Computed values

DFT-LDA predicts that Zr2MoS6 in C2/m has a net magnetic moment of 0.00 μB per atom.

PET-MAD-S 1.6 (machine-learned potential) gives La2Pt in Pnma a lowest optical phonon at the zone centre (negative if imaginary) of 37.11 cm⁻¹.

r²SCAN predicts that YBiO4 in P2/c (at 600 kelvin) has a lattice thermal conductivity of 2.0 W/(m K), an isotopically pure lattice thermal conductivity of 2.0 W/(m K), a lattice thermal conductivity in 100 nm grains of 1.7 W/(m K), a lattice thermal diffusivity of 0.67 mm²/s, an isochoric heat capacity of 2.96 MJ/(m³ K) and a heat capacity weighted anharmonic linewidth percent of frequency of 6.2.

r²SCAN predicts that PoGa2Se4 in I4/m has a hole mass (harmonic mean over directions) of 0.835 m_e.

r²SCAN predicts that La2ZnSi in Fm-3m has an absorption of a small sphere in water (400 to 700 nm) of 15 μm²/μm³ and an absorption of a small sphere in water (700 to 1350 nm) of 4.7 μm²/μm³.

r2SCAN+rVV10 gives the 121Sb Mössbauer spectrum of Ca2PdSb2 in C2/m a mean isomer shift against InSb of 0.84 mm/s.

r2SCAN + spin-orbit coupling predicts that conduction electrons in plumboselite (Pb3O2(SeO3)) in Cmc21 has a Seebeck coefficient at 900 K (doping 1e+18 per cm³) of -700 μV/K, a Seebeck coefficient at 900 K (doping 1e+19 per cm³) of -502 μV/K, a Seebeck coefficient at 900 K (doping 1e+20 per cm³) of -312 μV/K and a Seebeck coefficient at 900 K (doping 1e+21 per cm³) of -149 μV/K.

r2SCAN+rVV10 predicts that ZrS2 in R-3m has a mean Bader charge (Zr) of 2.19 e and a mean Bader charge (S) of -1.10 e.

r2SCAN + spin-orbit coupling gives FrRhF4 in C2/c a valence spin splitting of 0.00 meV, a valence spin splitting coefficient α of 0.00 eV Å, a conduction spin splitting of 0.00 meV and a conduction spin splitting coefficient α of 0.00 eV Å.

AFQMC predicts that CsRbNa2S2 in P4mm has a cohesive energy of 2.901 eV/atom.

r2SCAN with HSE06 band edges predicts that vanadium replacing zirconium in Ca2Zr3O8 in C2/m (4h site at (0, 0.26, 0.5)) has a unpaired electrons (charge +1) of 0.00, a unpaired electrons (charge 0) of 1, a unpaired electrons (charge -1) of 2 and a unpaired electrons (charge -2) of 3.

HSE gives Ag3VTe4 in P-43m an electronic permittivity of 7.17, a refractive index of 2.68, a birefringence of 0.000, a reflectance below the gap of 0.208 and an electronic polarisability of 40.5 Å³ per formula unit.

r2SCAN+rVV10 gives Na4LaNp3Se8 in R-3m a site moments (Np) of 3.73 μB.

r²SCAN gives double perovskite La2NiRuO6 a nearest neighbours (Ru–O) of 2.00 Å, a nearest neighbours (Ni–O) of 2.04 Å and a nearest neighbours (La–O) of 2.39 Å.

BEEF-vdW predicts that Pt4Au4MgAg7 in R3m (remark: doubtful: it includes the strain energy of another functional's geometry) has an energy of mixing from PtAuAg2 and PtAuMg2 in the R-3m structure of -18.29 meV/atom.

HSE predicts that Mn2IrBr8 in C2/m has a calculated least direct gap of 0.45 eV.

r2SCAN+U gives CoMoO3(SeO3)·H2O in P-1 a distance to the next valence band of its spin of 0.01 eV.

PET-OMat-S (machine-learned potential) gives YAu4Ga in Cmmm a volume of 20.1 Å³ per atom.

r²SCAN predicts that HfPdAs2 in P4/nmm has a plasma frequency of 5.03 eV, a rms Fermi velocity of 5.15 ×10⁵ m/s, a resistivity times mean free path of 13.7 ×10⁻¹⁶ Ω m², a lowest plasma frequency of 3.50 eV, a highest plasma frequency of 5.64 eV and a resistivity times mean free path along best axis of 11.2 ×10⁻¹⁶ Ω m².

r2SCAN+rVV10 predicts that Zr2ZnAl3 in P63/mmc has a width of the hyperbolic range of photon energy of 0.00 eV, a chroma C* of 1, a lightness L* of 78, a redness a* of 0.00, a yellowness b* of 1 and a least plasma energy over polarisations of 2.56 eV.

r2SCAN+U gives Nd5Mn2O12 in C2/m a site moments without 4f moments (Mn) of 2.60 μB.

r2SCAN + spin-orbit coupling gives p-type carriers in RbAl(NH2)4 in P4/n (remark: The holes are so heavy that they may hop rather than move in bands, which the calculation assumes) a Seebeck coefficient at 600 K (doping 1e+18 per cm³) of 805 μV/K, a Seebeck coefficient at 600 K (doping 1e+19 per cm³) of 606 μV/K, a Seebeck coefficient at 600 K (doping 1e+20 per cm³) of 408 μV/K and a Seebeck coefficient at 600 K (doping 1e+21 per cm³) of 207 μV/K.

r²SCAN predicts that the (Sr_Hf + W_Hf) complex in monoclinic hafnium oxide (remark: the host may rearrange around Sr_Hf–W_Hf(+2)) has a transition level above valence band (+2/0) of 0.00 eV.

r²SCAN gives LiErP4O12 in C2/c (at 600 K) a cubic forces at classical thermal displacements percent of harmonic of 18, a four phonon percent of heat carrying phonons scattering of 22 and a tunnelling percent of conductivity of 35.

r²SCAN gives MnCoNi2Al2 in P4/mmm a formation energy of -0.49 eV per atom.

r²SCAN gives ScTiTaOs4Al in P4/mmm a shear modulus of 126 GPa and a Young's modulus of 324 GPa.

r²SCAN gives InGa2PAs2 in I-4m2 a calculated smallest direct gap of 0.849 eV.

r²SCAN gives Mg2Cu4Ga3 in Cmce a unscreened plasma energy of free electrons of 6.04 eV, a least unscreened plasma energy over polarisations of 5.24 eV, a lowest plasmon of 13.62 eV, a plasmonic quality −ε1/ε2 at 633 nm of 0.85, a sunlight absorbed by an opaque piece of 25 % and a daylight through a 10 nm film of 22 %.

r2SCAN+U+rVV10 gives Ni(NO3)2·6H2O in P-1 a formation energy of -0.94 eV per atom. When it is measured, the formation enthalpy is -2224 kJ/mol for Ni(NO3)2(H2O)6.

r2SCAN+rVV10 predicts that CaBi2 in Cmcm has a formation energy of -0.64 eV per atom.

r²SCAN gives ZrCoP in Pnma (remark: without LO-TO splitting) a highest zone-center phonon frequency of 401 cm⁻¹.

HSE gives the (11-20) surface of Al2B2P3As in P3m1 (7.0 Å film) a calculated band gap of 1.86 eV.